Calculations on Cu6NiPt (P4/mmm, No. 123) with DFT-PBE yield a unit cell volume of 98.63 Å³ and a number of atoms in the cell of 8.
With r2SCAN+SOC, we obtain for Ni2BaP4 (Immm, No. 71) a unit cell volume of 245.8 Å³, a number of atoms in the cell of 14 and a volume per atom of 17.56 Å³.
With HSE06+D3(BJ), we obtain for Sn4VTe10 (P-3m1, No. 164) a unit cell volume (15 atoms) of 423.1 Å³.
Calculations on NbTlS3 (Pnma, No. 62) with r2SCAN+rVV10 yield a unit cell volume of 457.8 Å³ and a number of atoms in the cell of 20.
Calculations on Al3S4 (C2/m, No. 12) with MACE-MPA-0 (machine-learned potential) yield a unit cell volume of 241.4 Å³ and a number of atoms in the cell of 14.
Calculations on α-NaFeO2-type BiKSe2 with vdW-DF2 yield a unit cell volume (hexagonal axes) of 398.4 Å³ and a number of atoms in the cell of 12.
With r2SCAN+rVV10, we obtain for VCu2PN4 (I-4, No. 82) a unit cell volume of 162.6 Å³, a number of atoms in the cell of 16 and a volume per atom of 10.16 Å³.
With PET-OMat-S+D3(BJ) (machine-learned potential), we obtain for Cd4SnS6 (Cc) a unit cell volume (44 atoms) of 1073 Å³ and a volume per atom of 24.39 Å³.
Calculations on Zr4InB7 (P-3m1) with DFT-PBEsol yield a unit cell volume of 278.9 Å³ and a number of atoms in the cell of 24.
Calculations on MoW2Fe2O12 (P21/c, No. 14) with r2SCAN+U yield a unit cell volume (Z = 4) of 1119 Å³ and a volume per atom of 16.46 Å³.
Calculations on Sn6SiGeO16 (Immm) with DFT (LDA) yield a unit cell volume (48 atoms) of 519.5 Å³.
With DFT-r2SCAN, we obtain for Hg2RbO2 (P-1, No. 2) a unit cell volume of 227.3 Å³, a number of atoms in the cell of 10 and a volume per atom of 22.73 Å³.
Calculations on Co2Ta (I4/mmm, No. 139) with DFT-r2SCAN yield a unit cell volume (6 atoms) of 79.71 Å³.
Calculations on InTlO2Cl2 (Pmm2, No. 25) with DFT-r2SCAN yield a unit cell volume of 126.7 Å³ and a number of formula units Z of 1.
With DFT-PBEsol, we obtain for aluminium (R-3m, No. 166) a unit cell volume (hexagonal axes, 3 atoms) of 48.53 Å³ and a volume per atom of 16.18 Å³.
Calculations on tristrontium uranate (P21/c, No. 14) with r2SCAN+U yield a unit cell volume of 323.4 Å³ and a number of atoms in the cell of 20.
With EAM (force field), we obtain for Mo6Ta4TiZr (C2/m, No. 12) a unit cell volume of 405.9 Å³ and a number of formula units Z of 2.
With DFT-PBEsol, we obtain for Ti4CrFeC4H2 (P4mm, No. 99) a unit cell volume of 108.0 Å³, a number of formula units Z of 1 and a volume per atom of 9.000 Å³.
With r2SCAN+rVV10, we obtain for ScHCl (R-3m, No. 166) a unit cell volume (hexagonal axes) of 275.9 Å³ and a number of formula units Z of 6.
With DFT-PBEsol, we obtain for Co5V4Sb5 (I-4, No. 82) a unit cell volume of 460.5 Å³ and a number of formula units Z of 2.
Calculations on Ti3Se2S4 (C2/m, No. 12) with DFT (LDA) yield a unit cell volume of 326.7 Å³ and a number of atoms in the cell of 18.
Calculations on Ca2Li3PN4 (P21/m, No. 11) with DFT-r2SCAN yield a unit cell volume of 219.0 Å³ and a number of atoms in the cell of 20.
With DFT-r2SCAN, we obtain for Li2Rb3I5 (Immm, No. 71) a unit cell volume of 776.9 Å³, a number of atoms in the cell of 20 and a volume per atom of 38.84 Å³.
Calculations on TiTaCo3Al3 (R-3m) with MACE-MPA-0 (machine-learned potential) yield a unit cell volume (hexagonal axes, 24 atoms) of 325.2 Å³.
Calculations on Sn4C3Ge (Amm2, No. 38) with DFT-r2SCAN yield a unit cell volume of 304.2 Å³ and a number of formula units Z of 2.
Calculations on NiMn3P2 (P-62m, No. 189) with DFT-r2SCAN yield a unit cell volume of 222.1 Å³, a number of atoms in the cell of 18 and a volume per atom of 12.34 Å³.
With PBE+U, we obtain for VAsO4F (C2/c, No. 15) a unit cell volume of 371.0 Å³ and a number of atoms in the cell of 28.
Calculations on CuBa3Li2As3 (P-6m2, No. 187) with DFT-PBE yield a unit cell volume (9 atoms) of 239.8 Å³ and a volume per atom of 26.64 Å³.
Calculations on NaBeAs (P-6m2) with MACE-MPA-0 (machine-learned potential) yield a unit cell volume (3 atoms) of 57.44 Å³.
Calculations on Cs24Cr7MoO28 (P1) with DFT-HSE06 yield a unit cell volume (60 atoms) of 1448 Å³.
With GFN1-xTB (tight binding), we obtain for Al3GaP3As (Pmm2, No. 25) a unit cell volume (8 atoms) of 173.3 Å³.
Calculations on VZnNd2O6 (P4/mmm, No. 123) with DFT-PBEsol yield a unit cell volume of 113.8 Å³ and a number of formula units Z of 1.